Formula & Space group & System & Functional & Remark & Result \\
\hline
FrRb2Sb & Fm-3m & - & hybrid DFT (HSE06) & - & calculated bandgap 1.22 eV \\
ZnO(10-10) contacted by TiZn3 & - & - & r²SCAN with HSE06 band edges & this method failed its lab check & Schottky barrier height for electrons -0.42 eV; Schottky barrier height for holes 2.92 eV \\
monoclinic Pt2Ni2ZrHf2As4 & Pm, No. 6 & - & DFT (r2SCAN) & - & density of states at the Fermi energy including spin-orbit interaction 0.22 per eV per atom \\
monoclinic TcSO6F & P2_1/c, No. 14 & - & r²SCAN+rVV10 & - & average QTAIM atomic volume of Tc 9.4 Å^3; average QTAIM atomic volume of S 3.5 Å^3; average QTAIM atomic volume of O 15.0 Å^3; average QTAIM atomic volume of F 14.7 Å^3 \\
amorphous Ge20P10Se70 & - & - & r²SCAN+rVV10 & a learned potential made the glass; this method failed its lab check; its conductivities tend to be low & AF thermal conductivity at 100 K 0.129 W/(m·K); AF thermal conductivity at 150 K 0.137 W/(m·K); AF thermal conductivity at 200 K 0.141 W/(m·K); AF thermal conductivity at 250 K 0.143 W/(m·K); AF thermal conductivity at 400 K 0.145 W/(m·K); AF thermal conductivity at 500 K 0.146 W/(m·K) \\
orthorhombic AlZn2O2N & Cmc2_1, No. 36 & nitrogen-on-oxygen antisite, equilibrated with the crystal's decomposition phases & r²SCAN with HSE06 band edges & - & formation energy with the Fermi level at midgap 1.23 eV \\
monoclinic Zn2Cd2SeTe3 & C2, No. 5 & antimony-on-tellurium substitution (site 1 of 2), 1 in every 12 substituted & DFT (r2SCAN) & - & substitution energy E_sub 1.83 eV \\
rhombohedral Zn2Au4CuCa & R-3m, No. 166 & - & DFT (r2SCAN) & - & Zn quadrupolar coupling constant CQ (absolute value) 11.9 MHz; max. NQR freq. (Zn) 3.57 MHz \\
orthorhombic V3CAs & Cmcm, No. 63 & - & hybrid DFT (HSE06) & - & average DOS within approximately ±0.2 eV of the Fermi level 0.493 states/eV per atom \\
orthorhombic TiCs2TeSe2 & Cmcm, No. 63 & - & hybrid DFT (HSE06) & - & calculated minimum direct band gap 1.70 eV; calculated energy gap including spin-orbit interaction 1.65 eV; calculated Eg^dir (with SOC) 1.65 eV \\
tetragonal AlNaS2 & I-42d, No. 122 & using the AgAlS2 cell parameters & HSE06+BSE & - & lowest direct exciton binding energy 0.575 eV; energy of the first bright exciton 4.736 eV; refractive index at λ = 589 nm from the Bethe–Salpeter equation 2.125 \\
type-a potassium copper fluoride & - & - & r²SCAN and HSE06 & - & maximum polar-mode LO frequency ωLO 565 cm-1 \\